First-principles data

Se4Ta3 (space group P63/m) by r²SCAN → single-axis rms displacement u_rms (Ta, 0 K) 0.029 Å, single-axis rms displacement u_rms (Se, 0 K) 0.037 Å